Calculated properties

Task: estimate the vdW-DF3-opt2 result for Cd2Be4S3Se3 [P3m1].
Answer: electron effective mass 0.26 m_e

Task: estimate the DFT-r2SCAN result for TlGa2F9 (thallium gallium fluoride) [P321, No. 150].
Answer: electron effective mass 0.67 m_e

Task: estimate the DFT-HSE06 result for Ca4GeS6Sn [C2/m, No. 12] (remark: doubtful).
Answer: electron effective mass 0.20 m_e

Q: What does DFT-HSE06 give for F4GeMg [P1, No. 1] (remark: doubtful)?
A: The electron effective mass is 1.68 m_e.

Q: What does r²SCAN+D3(BJ) give for In2TeSe [P3m1] (P3m1 order with 17% unlike pairs)?
A: The electron effective mass is 0.10 m_e.

Q: What does PBEsol+D3 give for CsRb2Au3P2 (cesium rubidium gold phosphide) [R-3m, No. 166]?
A: The electron effective mass is 0.34 m_e.

Q: What does r²SCAN+U give for PbCrF5 (lead chromium fluoride) [C2/c, No. 15]?
A: The electron effective mass is 2.30 m_e.

Task: estimate the HSE06+SOC result for Cu2HgSnTeS3 [Cm].
Answer: electron effective mass 0.11 m_e

Q: What does r²SCAN+rVV10 give for Rb4KTl3Br8 (rubidium potassium thallium bromide) [R-3m, No. 166]?
A: The electron effective mass is 0.53 m_e.

Q: What does DFT-r2SCAN give for Li2MgPdF6 (lithium magnesium palladium fluoride) [P1, No. 1]?
A: The electron effective mass is 14.00 m_e.

Task: estimate the DFT-r2SCAN result for Tl2AuF8 (thallium gold fluoride) [C2/m, No. 12].
Answer: electron effective mass 0.44 m_e

Q: What does r²SCAN+U give for AgNiAlF6 (silver nickel aluminum fluoride) [P-31c, No. 163]?
A: The electron effective mass is 0.57 m_e.

Task: estimate the r²SCAN+U result for CaCoF4 (calcium cobalt fluoride) [I4/mcm, No. 140].
Answer: electron effective mass 3.00 m_e

Task: estimate the DFT (LDA) result for NaCd2AlTe4 (sodium cadmium aluminum telluride) [I-42m, No. 121].
Answer: electron effective mass 0.11 m_e

Task: estimate the OFR2 result for AuGaSTe [Cc, No. 9].
Answer: electron effective mass 0.30 m_e

Q: What does DFT-r2SCAN give for HfZrSn2O8 (hafnium zirconium tin oxide) [Immm, No. 71]?
A: The electron effective mass is 0.38 m_e.

Task: estimate the r²SCAN+U result for Na4AlCr3O8 (sodium aluminum chromium oxide) [R-3m, No. 166].
Answer: electron effective mass 1.80 m_e

Q: What does DFT-r2SCAN give for Pr2(HPO3)3·H2O [P21/c, No. 14]?
A: The electron effective mass is 9.20 m_e.

Q: What does DFT-r2SCAN give for BaKAuF6 (barium potassium gold fluoride) [C2, No. 5] (remark: doubtful)?
A: The electron effective mass is 4.13 m_e.

Q: What does r²SCAN+rVV10 give for Ba3BiP [Pnma]?
A: The electron effective mass is 0.24 m_e.

Q: What does DFT-r2SCAN give for FrBi2F7 [Cmmm]?
A: The electron effective mass is 0.64 m_e.

Q: What does r²SCAN+rVV10 give for GeHoI2Y [P3m1, No. 156]?
A: The electron effective mass is 0.33 m_e.

Q: What does DFT-PBEsol give for Mg2BeCd3Te6 (magnesium beryllium cadmium telluride) [P3m1, No. 156] (biaxially strained by -1% in the (0001) plane)?
A: The electron effective mass is 0.11 m_e.

Q: What does DFT-r2SCAN give for Mg2SiS4 [I-42m]?
A: The electron effective mass is 0.85 m_e.

Task: estimate the DFT-PBEsol result for NH4At [Imm2].
Answer: electron effective mass 0.28 m_e